{"formula": "Pt₂CuS₄", "sg": "P2/m", "case": "(001) facet, outermost layer half a layer of Pt, subsurface Cu, from the bulk band edges", "xc": "r2SCAN", "surface EA [eV]": 4.8}
{"formula": "Au₂SrSiTe₄", "sg": "I222", "case": "(010) facet, outermost layer AuTe₂, subsurface SrSi, from the bulk band edges", "xc": "HSE06", "surface EA [eV]": 4.4}
{"formula": "johachidolite AlCaB₃O₇", "case": "(010) facet, outermost layer BO, subsurface 2 O, from the bulk band edges", "xc": "HSE06", "surface EA [eV]": 2.1}
{"formula": "ordered SiSe₀.₅S₁.₅", "sg": "Cm", "case": "(401̄) facet, outermost layer S, subsurface Se, from the bulk band edges", "xc": "HSE06", "surface EA [eV]": 3.1}
{"formula": "HgNaCsF₆", "sg": "P312", "case": "(112̄0) facet, 5.9 Å film", "xc": "HSE06", "remark": "doubtful: this k-mesh is coarse for a metal", "surface EA [eV]": 8.0}
{"formula": "holmium hydroxide (Ho(OH)₃)", "sg": "P6₃/m", "case": "(101̄0) facet, outermost layer O, subsurface 2 H, from the bulk band edges", "xc": "HSE06", "remark": "4f levels left out", "surface EA [eV]": 1.1}
{"formula": "BiNiO(AsO4)", "sg": "P-1", "case": "(100) surface, ending in BiO over O, from the bulk band edges", "xc": "r2SCAN+U", "surface EA [eV]": 2.5}
{"formula": "SnHgCs₂Te₄", "sg": "I4̄2m", "case": "(100) facet, 9.0 Å film", "xc": "PBEsol", "surface EA [eV]": 3.9}